DFT results

cubic RbFeF₃ | PBEsol (remark: not the ground state) | cell volume (Z = 1): 70.62 Å³ | volume per atom: 14.12 Å³
InB₄PSb₂As₂ in P1, no. 1 | r²SCAN | unit cell volume: 172.5 Å³ | number of formula units Z: 1 | volume per atom: 17.25 Å³
L12 TaCo₃ | PBE | cell volume (Z = 1): 47.97 Å³
RuNiSn₄ in R3̄m, no. 166 | r²SCAN | unit cell volume (hexagonal axes): 370.7 Å³ | number of formula units Z: 3
Sc₃TaN₄ in Pm3̄m, no. 221 | r²SCAN | conventional cell volume (Z = 1): 87.68 Å³
AgCuHgPbSe4 in I-4 | r²SCAN | unit cell volume: 434.9 Å³ | number of atoms in the cell: 16
SrCa₆ in R3̄, no. 148 | MACE-MPA-0 (machine-learned potential) | cell volume (hexagonal axes, 21 atoms): 913.2 Å³
Th₄ZnGa₃ in Imm2, no. 44 | r²SCAN | volume of the unit cell: 410.1 Å³ | number of formula units Z: 2 | volume per atom: 25.63 Å³
Nb4MoGe3 in I4/mcm | r²SCAN | unit cell volume: 521.6 Å³ | number of atoms in the cell: 32
InAl(BO3)2 in R-3 | r²SCAN | unit cell volume (hexagonal axes): 273.6 Å³ | number of atoms in the cell: 30 | volume per atom: 9.120 Å³
ScZr₂Zn₃ in P4/mmm, no. 123 | HSE06 | cell volume: 111.4 Å³ | number of formula units Z: 1
K2NaLiO2 in Ibam | r²SCAN | volume of the conventional unit cell: 349.9 Å³ | number of formula units Z: 4
Sr3CaAu2O4Cl2 in Pm | r²SCAN | cell volume V: 256.0 Å³ | number of formula units Z: 1
Pb₂CdSnS₄ in R3m, no. 160 | PBEsol | unit cell volume (hexagonal axes, Z = 3): 566.9 Å³ | volume per atom: 23.62 Å³
MgZrAg in P4/nmm | r²SCAN | cell volume: 122.5 Å³ | number of atoms in the cell: 6
Mg2InHf3Ir6 in Immm | r²SCAN | unit cell volume: 391.8 Å³ | number of formula units Z: 2
MgGeP₂ in I4̄2d, no. 122 | LDA | volume of the conventional unit cell (Z = 4): 342.4 Å³
ordered CaS₀.₅Te₀.₅ in P4/mmm, no. 123 | vdW-DF3-opt1 | conventional cell volume: 108.4 Å³ | number of atoms in the cell: 4 | volume per atom: 27.09 Å³
ZrWO4F2 in Pmmm | RPBE | volume of the conventional unit cell (Z = 1): 131.1 Å³
LuSn3 in Pm-3m | r²SCAN | unit cell volume (Z = 1): 100.9 Å³ | volume per atom: 25.23 Å³
Cu in Fm3̄m, no. 225 | PBE | cell volume V (4 atoms): 48.78 Å³ | volume per atom: 12.19 Å³
Pd₂Ru₂GeSi in P6̄m2, no. 187 | r²SCAN | unit cell volume: 83.30 Å³ | number of formula units Z: 1
AuAgNi₆In₄ in P3m1, no. 156 | r²SCAN | volume of the conventional unit cell: 179.9 Å³ | number of atoms in the cell: 12 | volume per atom: 14.99 Å³
Cd₂Ge₂As₃P in C2, no. 5 | r²SCAN | unit-cell volume: 392.2 Å³ | number of atoms in the cell: 16
BaMg₂Cu₃ in P4/mmm, no. 123 | PBEsol | volume of the conventional unit cell (6 atoms): 113.0 Å³
Fe3CoB4 in Pmm2 | r²SCAN | unit-cell volume (Z = 1): 63.44 Å³
In17RuNbMo2O36 in P1 | r²SCAN | cell volume (57 atoms): 700.5 Å³
Li₂CaCl₂Br₂ in Cmmm, no. 65 | PBE0 | unit cell volume: 339.3 Å³ | number of atoms in the cell: 14
Cs₂PbBrI₃ in Immm, no. 71 | r²SCAN | unit cell volume: 723.6 Å³ | number of atoms in the cell: 14
Ir3RhIn4 in Im-3m | r²SCAN+SOC | volume of the conventional unit cell (Z = 2): 267.4 Å³
Ta₂MnAu₉ in P4/mmm, no. 123 | r²SCAN (remark: doubtful) | conventional cell volume (Z = 1): 211.0 Å³ | volume per atom: 17.59 Å³
Cu2Sn2Si3P6 in I-42m | r²SCAN | volume of the unit cell (52 atoms): 1076 Å³ | volume per atom: 20.69 Å³